r²SCAN+rVV10 run on Ba2GeBiAs (space group P21/m) finished: principal component of the electric field gradient at the germanium site = -9.36 ×10²¹ V/m², asymmetry parameter η of the Ge EFG tensor = 0.72, abs(CQ) for Ge = 44.4 MHz, highest nuclear quadrupole resonance frequency of germanium = 7.08 MHz, principal component of the electric field gradient at the bismuth site = -62.3 ×10²¹ V/m², asymmetry parameter η of the Bi EFG tensor = 1